DFT results

At the DFT-PBEsol level, PbSnZn₂Te₄ [No. 12] shows a wavenumber of the lowest-lying optical phonon at the Brillouin zone centre (negative if imaginary) of 32.50 cm^-1.

According to DFT-PBEsol, Mg₂STe [No. 160] (+4.5% shear strain between [1-100] and [0001]) has a wavenumber of the lowest-lying optical phonon at the Brillouin zone centre (negative if imaginary) of 24.05 cm^-1, an ε_∞ (isotropic average) of 5.086 and a static refractive index n(0) averaged over directions of 2.255.

At the DFT-PBEsol level, Ga₃AlPAs₃ [No. 160] (-2.4% biaxial strain in the (11-20) plane) shows a wavenumber of the lowest-lying optical phonon at the Brillouin zone centre (negative if imaginary) of 47.29 cm^-1.

At the HISS level, AuRh [No. 187] (on the lattice of IrRh) shows a wavenumber of the lowest-lying optical phonon at the Brillouin zone centre (negative if imaginary) of 128.1 cm^-1.

At the PET-OMAD-S (machine-learned potential) level, Ba₂AuSi [No. 160] shows a wavenumber of the lowest-lying optical phonon at the Brillouin zone centre (negative if imaginary) of 57.70 cm^-1.

According to DFT-PBEsol, Li2GeSe2Te [Imm2] (+1.5% biaxial strain in the (001) plane) has a wavenumber of the lowest-lying optical phonon at the Brillouin zone centre (negative if imaginary) of 51.77 cm^-1.

According to rVV10, W₃MoS₄Te₄ [No. 156] (-3% biaxial strain in the (0001) plane, other dimensions held) has a wavenumber of the lowest-lying optical phonon at the Brillouin zone centre (negative if imaginary) of 16.65 cm^-1.

According to DFT (r2SCAN), Al₃Ga₂Sb₂As₃ [No. 8] has a wavenumber of the lowest-lying optical phonon at the Brillouin zone centre (negative if imaginary) of 56.84 cm^-1.

According to vdW-DF-C09, CGe₂Si₅ [No. 121] has a wavenumber of the lowest-lying optical phonon at the Brillouin zone centre (negative if imaginary) of 133.1 cm^-1.

According to DFT-PBEsol, Ta₃Tl [No. 123] (at 1.5 GPa) has a wavenumber of the lowest-lying optical phonon at the Brillouin zone centre (negative if imaginary) of 109.7 cm^-1.

At the r2SCAN+D3(BJ) level, TiSnS₄ [No. 156] (-3% biaxial strain in the (0001) plane, other dimensions held) shows a wavenumber of the lowest-lying optical phonon at the Brillouin zone centre (negative if imaginary) of 30.02 cm^-1.

According to DFT (r2SCAN), Cs₂RbGaF₆ [No. 148] (remark: doubtful) has a wavenumber of the lowest-lying optical phonon at the Brillouin zone centre (negative if imaginary) of 44.53 cm^-1, an ε_∞ (isotropic average) of 2.213 and a static refractive index n(0) averaged over directions of 1.488.

According to DFT-PBEsol, SiGe₅ [No. 115] has a wavenumber of the lowest-lying optical phonon at the Brillouin zone centre (negative if imaginary) of 56.21 cm^-1, a lattice thermal conductivity at 300 K, averaged over x, y and z of 33.34 W/mK, a lattice thermal conductivity perpendicular to the c axis at 300 K of 38.53 W/mK, a c-axis lattice thermal conductivity at 300 K of 22.97 W/mK and an average κ_L at 300 K (isotopically pure) of 36.90 W/mK.

According to N12, LiSr₂CuO₄ [No. 123] has a wavenumber of the lowest-lying optical phonon at the Brillouin zone centre (negative if imaginary) of 111.5 cm^-1.

At the DFT-PBEsol level, Hg₂Sn₂As₃Sb [No. 5] shows a wavenumber of the lowest-lying optical phonon at the Brillouin zone centre (negative if imaginary) of 18.16 cm^-1.

At the DFT-PBEsol level, γ-Si₃N₄ [No. 227] shows a wavenumber of the lowest-lying optical phonon at the Brillouin zone centre (negative if imaginary) of 309.1 cm^-1.

According to DFT (r2SCAN), orthorhombic LaYO3 [Pnma] has a wavenumber of the lowest-lying optical phonon at the Brillouin zone centre (negative if imaginary) of 64.21 cm^-1, an ε_∞ (isotropic average) of 4.247 and a static refractive index n(0) averaged over directions of 2.061.

At the MACE-MPA-0 (machine-learned potential) level, Fe₂Co₄Pd [No. 160] shows a wavenumber of the lowest-lying optical phonon at the Brillouin zone centre (negative if imaginary) of 52.13 cm^-1.

At the vdW-DF3-opt1 level, β-PbO₂ [No. 136] (+2.4% biaxial strain in the (100) plane) shows a wavenumber of the lowest-lying optical phonon at the Brillouin zone centre (negative if imaginary) of 80.66 cm^-1.

According to PET-OMAD-S (machine-learned potential), Ga₄Al₃As₃Sb₄ [No. 160] has a wavenumber of the lowest-lying optical phonon at the Brillouin zone centre (negative if imaginary) of 28.70 cm^-1.

At the DFT (r2SCAN) level, Cd₅Sn₃Se₈ [No. 166] shows a wavenumber of the lowest-lying optical phonon at the Brillouin zone centre (negative if imaginary) of 43.24 cm^-1.

According to hybrid DFT (HSE06), NaCaLaBr₆ [No. 143] (on the lattice of NaSrLaBr6) has a wavenumber of the lowest-lying optical phonon at the Brillouin zone centre (negative if imaginary) of 50.64 cm^-1.

At the PET-MAD-S 1.6 (machine-learned potential) level, MgAuZn₂ [No. 139] shows a wavenumber of the lowest-lying optical phonon at the Brillouin zone centre (negative if imaginary) of 102.6 cm^-1.

At the PET-OMat-S (machine-learned potential) level, InGaAlAs₃ [No. 186] shows a wavenumber of the lowest-lying optical phonon at the Brillouin zone centre (negative if imaginary) of 30.75 cm^-1.

At the DFT-PBEsol level, scheelite ScVO₄ (+1.5% biaxial strain in the (001) plane) shows a wavenumber of the lowest-lying optical phonon at the Brillouin zone centre (negative if imaginary) of 174.6 cm^-1, an ε_∞ (isotropic average) of 6.145, a static refractive index n(0) averaged over directions of 2.479 and a birefringence n_∥ − n_⊥ relative to the optic axis of -0.168.

At the DFT-PBEsol level, YSc₂InN₄ [No. 123] (+2% biaxial strain in the (001) plane) shows a wavenumber of the lowest-lying optical phonon at the Brillouin zone centre (negative if imaginary) of -148.4 cm^-1.

According to PET-OMat-S (machine-learned potential), Cs₄BaSr₃Bi₄ [No. 121] (+1.6% biaxial strain in the (001) plane) has a wavenumber of the lowest-lying optical phonon at the Brillouin zone centre (negative if imaginary) of 21.82 cm^-1.

At the DFT (r2SCAN) level, Ru₃Zn [No. 187] (+2% biaxial strain in the (10-10) plane) shows a wavenumber of the lowest-lying optical phonon at the Brillouin zone centre (negative if imaginary) of 85.17 cm^-1.

According to DFT-PBEsol, TiSiC2 [R3m] (at 12 GPa) has a wavenumber of the lowest-lying optical phonon at the Brillouin zone centre (negative if imaginary) of 152.4 cm^-1.

According to DFT (r2SCAN), Mg2PbSiAs4 [I-4] has a wavenumber of the lowest-lying optical phonon at the Brillouin zone centre (negative if imaginary) of 63.85 cm^-1.

According to optB88-vdW, Z phase (TaCrN) has a wavenumber of the lowest-lying optical phonon at the Brillouin zone centre (negative if imaginary) of 107.0 cm^-1.

According to PET-OMat-S (machine-learned potential), Ti₃Ru₃BP₂ [No. 189] has a wavenumber of the lowest-lying optical phonon at the Brillouin zone centre (negative if imaginary) of 140.2 cm^-1.